First-principles data

According to r²SCAN, parafransoletite (Ca3Be2(HPO4)2(PO4)2·4H2O) has an electron effective mass m* of 0.52 m₀.
According to r²SCAN, trigonal BaMnPoO6 in P312 has an electron effective mass m* of 1.20 m₀.